| compound | case | theory | remark | result |
|---|---|---|---|---|
| Se in place of Ge or Si at the interface of Si0.5Ge0.5 on Si(110) | 1.19×10¹⁴ per cm² | r2SCAN | the alloy is an ordered stand-in | impurity energy at the interface relative to the Si interior -0.03 eV; impurity segregation energy (interface minus bulk Si0.5Ge0.5) 0.00 eV; relative solute energy in bulk Si0.5Ge0.5 (solute in bulk Si taken as zero) -0.04 eV |
| NiGe(010)/Ge(001) interface with As substituted for Ge | 1.55 × 10¹⁴ atoms per square centimeter | HSE06 | the reference site may not be converged; an idealized interface; the same calculation in r2SCAN failed its lab check | impurity energy at the interface relative to the Ge interior -0.88 eV; impurity segregation energy (interface minus bulk NiGe) -0.28 eV; relative solute energy in bulk NiGe (solute in bulk Ge taken as zero) -0.60 eV |